Simulation summary

Crystal; Symmetry; Case; Functional; Result; observed
defect chalcopyrite In2ZnSe4; -; -; PET-OMAD-S (machine-learned potential); "frequency of the lowest Γ-point optical mode (negative values denote imaginary frequencies) 65.43 cm-1; average linear thermal expansion coefficient at 300 K 6.795 ×10⁻⁶ K⁻¹; mean Gruneisen parameter ⟨γ⟩ (300 K) 0.450; Cp at 300 K 167.72 J/(mol K); entropy (298.15 K) 281.19 J/(mol K)"; -
BeBaSi2O6; P21; -; PBEsol, harmonic, at constant volume; constant-volume heat capacity at 298 K (PBEsol, harmonic approximation) 160 J/(mol K); -
rock-salt NaI; -; at 2 gigapascals; PBE; "average linear thermal expansion coefficient at 300 K 28.68 ×10⁻⁶ K⁻¹; mean Gruneisen parameter ⟨γ⟩ (300 K) 1.612; Cp at 300 K 50.74 J/(mol K); entropy (298.15 K) 92.36 J/(mol K)"; "NaI (Fm-3m) at ambient pressure: linear thermal expansion coefficient 45.1 10⁻⁶/K (283 K), Grüneisen parameter 1.71 (283 K), standard entropy 98.5 J/(mol K) (298 K); NaI (cubic, Fm-3m) at ambient pressure: heat capacity 52.5 J/(mol K) (single crystal)"
Sn3Se2Te; P-3m1; -; PBEsol; "frequency of the lowest Γ-point optical mode (negative values denote imaginary frequencies) 30.28 cm-1; average linear thermal expansion coefficient at 300 K 20.99 ×10⁻⁶ K⁻¹; α⊥c(300 K) 22.09 ×10⁻⁶ K⁻¹; linear thermal expansion coefficient parallel to the c axis at 300 K 18.80 ×10⁻⁶ K⁻¹; mean Gruneisen parameter ⟨γ⟩ (300 K) 2.264; Cp at 300 K 153.60 J/(mol K)"; -